DFT results

Y₄RuPd₃ intermetallic (space group P4/mmm), Ru-99 Mossbauer data; r2SCAN; chemical isomer shift of Ru relative to ruthenium metal -0.11 mm/s; nuclear quadrupole coupling constant of ruthenium 0.29 mm/s; EFG Vzz (Ru) 3.78 ×10²¹ V/m²; ruthenium electric field gradient (EFG) asymmetry parameter 0.00
Cu₂Ta₄O₁₁ (copper tantalum oxide) (space group C2/c), (101̄) surface plane; r2SCAN; surface ionisation energy 5.31 eV
Sr₆Rh₂Au intermetallic (space group P3̄1m); r2SCAN; strontium 4d density of states at the Fermi energy per eV per strontium atom 0.55; rhodium 4d density of states at the Fermi energy per eV per rhodium atom 0.17; gold 5d density of states at the Fermi energy per eV per gold atom 0.021
ordered BeGe₀.₅Si₀.₅P₂ (space group I4̄); r2SCAN; calculated band gap Eg 1.09 eV
rhombohedral RbTmO₂ (101̄4) on cubic Gd₂O₃ (110); r²SCAN+rVV10; work per unit area to separate the interface into two free surfaces 1.37 J/m^2; minimum atom–atom distance between film and substrate 2.19 Å; dipole-induced potential shift at the interface -0.73 eV
Fe₂O₃Pr₂Se₂ (space group I4/mmm); r²SCAN and PBEsol+U; ε(0) 22.2
Cu₂Au₄Zn intermetallic (space group I4/mmm); r2SCAN; D(EF) with spin-orbit interaction 0.23 per eV per atom
ordered Ta₀.₅Nb₀.₅MnNi₂ (space group P4/mmm), uniaxial ε_[001] = +1%, ε⊥ = 0; r2SCAN; mean nearest-neighbor separation 2.606 Å; shortest Ni–neighbor distance in the first coordination shell 2.606 Å; longest Ni bond length in the first coordination shell 2.652 Å
KCr(CO3)(PO4) (space group P21); r²SCAN+U; μ_0M_s 0.16 T
HfNiGe (hafnium nickel germanide) (space group Pnma); r²SCANh; mean atomic volume 15.1 Å³ per atom
ordered In₀.₂₅Al₀.₇₅P₀.₅Sb₀.₅ (space group R3m), Sb-site Sn (Sn_{Sb}) (next to 4 Al), on 1 of 8 sublattice sites; HSE12s (remark: doubtful); calculated widest band gap in the vicinity of the Fermi level 0.628 eV; total spin magnetic moment of the cell 0.000 μ_B; largest atomic spin magnetic moment 0.000 μ_B
Pt₃CuAl₂ intermetallic (space group P3m1), +1.2% (0001) biaxial strain; PBEsol; lowest q = 0 optical phonon frequency ν_opt (minus sign if imaginary) 35.24 cm-1